Task: estimate the PET-MAD, harmonic, at constant volume, on a structure that the potential relaxed and DFT didn't result for tetragonal NaAg2As2 (space group I4/mmm, No. 139) (element: Na).
Answer: constant-volume heat capacity C_V at 298 K (MLIP, harmonic approximation) 121.0 J/(mol K)